Computed values

Ac₂O₇Ti₂ in Cmc2₁ by r²SCAN -> unit-cell volume (44 atoms) 585.6 Å³, volume per atom 13.31 Å³
CaFeO2 in C2/m by r²SCAN -> unit-cell volume 94.91 Å³, number of formula units Z 2
LaLiSe₄Sn in Ama2 by r2SCAN+rVV10 -> unit-cell volume 750.7 Å³, number of atoms in the cell 28, volume per atom 26.81 Å³
Sr4Sb3AsH4 in Cm by r²SCAN -> unit-cell volume (24 atoms) 611.9 Å³
calcite-type BInO₃ by PET-OMAD-S (machine-learned potential) -> unit-cell volume (hexagonal axes) 315.2 Å³, number of atoms in the cell 30, volume per atom 10.51 Å³
Al₃La₂Pd₄Si in P4̄m2 by r2SCAN+SOC -> unit-cell volume (10 atoms) 193.6 Å³
AlCdCuS₃ in Cm by r2SCAN+rVV10 -> unit-cell volume 242.8 Å³, number of formula units Z 2
CdPb₃Sn₂Te₆ in Amm2 by PBEsol -> unit-cell volume (Z = 2) 759.9 Å³, volume per atom 31.66 Å³
hexagonal Li₃P in P6₃/mmc by MS2 -> unit-cell volume 115.5 Å³, number of formula units Z 2, volume per atom 14.44 Å³
CClN in Imm2 by r2SCAN+D3(BJ) -> unit-cell volume (6 atoms) 129.0 Å³
Ag₃In₂ in P3̄m1 by TM -> unit-cell volume (Z = 1) 102.5 Å³
RuTa₂V in P4/mmm by PET-OMat-S (machine-learned potential) -> unit-cell volume 63.30 Å³, number of atoms in the cell 4
InBiGaAlSb4 in Aem2 by PBEsol -> unit-cell volume (Z = 4) 1076 Å³, volume per atom 33.63 Å³
Al₂GaInO₆ in P6̄m2 by PBEsol -> unit-cell volume 108.6 Å³, number of atoms in the cell 10
Sb₄Se₃Te₃ in P1̄ by PET-OMat-S+D3(BJ) (machine-learned potential) -> unit-cell volume 290.5 Å³, number of formula units Z 1
MgZnSc4Se8 in F-43m by PET-OMat-S (machine-learned potential) -> unit-cell volume 1391 Å³, number of formula units Z 4
PdC in P3 by r2SCAN+rVV10 -> unit-cell volume 964.8 Å³, number of formula units Z 40
SnZr in F4̄3m by r2SCAN+rVV10 -> unit-cell volume 281.9 Å³, number of atoms in the cell 8
I₆NpV in P3̄1m by r2SCAN+U+rVV10 -> unit-cell volume 321.3 Å³, number of formula units Z 1
BIrMn in Pmc2₁ by r²SCAN -> unit-cell volume 483.4 Å³, number of atoms in the cell 42
CdCu₂GeS₃Se in Cm by PET-OMat-S (machine-learned potential) -> unit-cell volume (Z = 2) 337.8 Å³
B₆Os₃Ta₈ in Cmmm by PBE -> unit-cell volume 431.5 Å³, number of formula units Z 2
B2 MgSc in Pm-3m by MACE-MPA-0 (machine-learned potential) -> unit-cell volume 46.42 Å³, number of atoms in the cell 2, volume per atom 23.21 Å³
As₄PbSr₄ in P4̄3n by r2SCAN+rVV10 -> unit-cell volume (Z = 8) 2248 Å³, volume per atom 31.22 Å³